r2SCAN+U+rVV10 predicts that K₅CrCl₈ [Cmmm] has a formation energy per atom of -1.99 eV/atom.
r²SCAN gives Ga₅PAs₂Sb₂ [Imm2] a formation energy per atom of -0.33 eV/atom.
r2SCAN+U predicts that InV3O9 [P21/m] has a formation energy per atom of -2.21 eV/atom.
r²SCAN gives V6Mo5Fe [Immm] a formation energy per atom of -0.10 eV/atom.
r²SCAN gives Ca2CuAs2 [C2/m] a formation energy per atom of -1.00 eV/atom.
r²SCAN gives La₃V₄O₁₂ [P2₁/m] a formation energy per atom of -3.16 eV/atom.
GGA-PBEsol predicts that Cu₃AuAg [C2/c] has a formation energy per atom of 0.03 eV/atom.
r²SCAN gives CeSm₂YN₄ [P2/m] a formation energy per atom of -1.79 eV/atom.
r2SCAN+U gives Tl₂AgPu₃O₁₂ [R3̄m] a formation energy per atom of -1.84 eV/atom.
r²SCAN predicts that BaZrN₂ [I4̄2d] has a formation energy per atom of -1.45 eV/atom.
r²SCAN predicts that TeSO₄ [C2/c] (remark: doubtful: it includes the strain energy of another functional's geometry) has a formation energy per atom of -1.06 eV/atom.
r²SCAN gives ScFe₄B₄ [P4₂/n] a formation energy per atom of -0.33 eV/atom.
r2SCAN+U gives AgMn₂Cl₆ [P3̄1m] a formation energy per atom of -1.25 eV/atom.
HSE predicts that TiMoIr₃Co₃ [P4̄m2] has a formation energy per atom of -0.12 eV/atom.
r²SCAN predicts that BaMoS₄ [I4₁/a] has a formation energy per atom of -1.20 eV/atom.
r²SCAN predicts that Cs₂Tl₃OsO₆ [C2/m] has a formation energy per atom of -1.16 eV/atom.